Computed values

Crystal & Space group & Method & Result \\
\hline
rhombohedral Li₂Mn₃F₁₂ & R3̄ & r²SCAN+U & unit-cell volume (hexagonal axes) 549.8 Å³; number of atoms in the cell 51 \\
tetragonal HgPdAu₆ & I4/mmm & HSE06 hybrid DFT & unit cell volume 280.9 Å³; number of atoms in the cell 16; volume per atom 17.56 Å³ \\
AlB5N6 & P3m1 & DFT (PBEsol) & volume of the unit cell 79.30 Å³; number of atoms in the cell 12 \\
rhombohedral Cu₂Ag₂Sn & R3̄m & r²SCAN+rVV10 & cell volume V (hexagonal axes) 235.8 Å³; number of atoms in the cell 15 \\
PbSi4C5 & P3m1 & PET-OMat-S (machine-learned potential) & unit-cell volume (10 atoms) 119.3 Å³; volume per atom 11.93 Å³ \\
InSb-I & - & DFT (PBE) & cell volume V (8 atoms) 288.7 Å³ \\
hexagonal SrMg₃Pd₂ & P6/mmm & r2SCAN meta-GGA & conventional cell volume 131.9 Å³; number of formula units Z 1 \\
monoclinic CsCoO₂ & C2 & r²SCAN+U & volume of the conventional unit cell (16 atoms) 288.8 Å³ \\
monoclinic Ca₂Ag₃Sn₂ & C2/m & r2SCAN meta-GGA & unit cell volume (Z = 2) 336.0 Å³; volume per atom 24.00 Å³ \\
orthorhombic Hf₃TaSiGe & Aem2 & PET-OMat-S (machine-learned potential) & cell volume (Z = 4) 440.7 Å³ \\
rhombohedral K₄HgP₂ & R3̄m & r2SCAN meta-GGA & volume of the unit cell (hexagonal axes, 21 atoms) 751.2 Å³; volume per atom 35.77 Å³ \\
Ac2NiCoO6 & P4/mmm & r²SCAN+U & unit cell volume 119.8 Å³; number of atoms in the cell 10 \\